Computed values

diaspore (AlO(OH)) (space group Pnma) was studied in r2SCAN, where its TDDFT reflectance at 58.4 nm equals 25.3 %, its TDDFT reflectance at 30.4 nm equals 1.26 %, its inverse absorption coefficient α⁻¹ at 58.4 nm from time-dependent density functional theory equals 4.9 nm and its inverse absorption coefficient α⁻¹ at 30.4 nm from time-dependent density functional theory equals 18.3 nm.
Within LDA, H-phase Ti2CS is found to have a TDDFT reflectance at 58.4 nm of 26.7 %, a TDDFT reflectance at 30.4 nm of 2.38 %, an inverse absorption coefficient α⁻¹ at 58.4 nm from time-dependent density functional theory of 8.8 nm and an inverse absorption coefficient α⁻¹ at 30.4 nm from time-dependent density functional theory of 7.8 nm.
Within LDA, RaSiCl6 (space group R-3m) is found to have a TDDFT reflectance at 58.4 nm of 13.9 %, a TDDFT reflectance at 30.4 nm of 0.40 %, an inverse absorption coefficient α⁻¹ at 58.4 nm from time-dependent density functional theory of 9.1 nm, an inverse absorption coefficient α⁻¹ at 30.4 nm from time-dependent density functional theory of 202.6 nm and an absorption length ratio L_abs(30.4 nm)/L_abs(58.4 nm) of 22.3.
NiRhIr8 (space group P4/m) was studied in r2SCAN, where its TDDFT reflectance at 58.4 nm equals 28.6 %, its TDDFT reflectance at 30.4 nm equals 3.06 %, its inverse absorption coefficient α⁻¹ at 58.4 nm from time-dependent density functional theory equals 3.7 nm and its inverse absorption coefficient α⁻¹ at 30.4 nm from time-dependent density functional theory equals 13.9 nm.
Within LDA, RhIrBeB2 (space group P4/nmm) is found to have a TDDFT reflectance at 58.4 nm of 30.2 %, a TDDFT reflectance at 30.4 nm of 1.74 %, an inverse absorption coefficient α⁻¹ at 58.4 nm from time-dependent density functional theory of 5.7 nm and an inverse absorption coefficient α⁻¹ at 30.4 nm from time-dependent density functional theory of 18.2 nm.
Within LDA, IrPtB (space group Fddd) is found to have a TDDFT reflectance at 58.4 nm of 26.9 %, a TDDFT reflectance at 30.4 nm of 2.61 %, an inverse absorption coefficient α⁻¹ at 58.4 nm from time-dependent density functional theory of 4.8 nm and an inverse absorption coefficient α⁻¹ at 30.4 nm from time-dependent density functional theory of 12.4 nm.